First-principles data

Crystal & Space group & Case & measured & Method & Computed band gap [eV] \\
\hline
orthorhombic Li$_{8}$O$_{8}$SnZr & Amm2 & - & - & DD-RSH-CAM & 6.9 \\
tetragonal copper gallium diselenide & P4$_{2}$/m & - & CuGaSe2 (I-42d): band gap 1.68 eV (bulk) & HSE06 & 3.2 \\
In4AsPBi2 & I-4 & - & - & WC & 0.0 \\
cubic cesium hydride & Pm-3m & under biaxial strain of +3% in the (111) plane, other dimensions fixed & CsH (Fm-3m): band gap 4.4 eV (at zero pressure) & GW (G0W0 from PBE) & 4.4 \\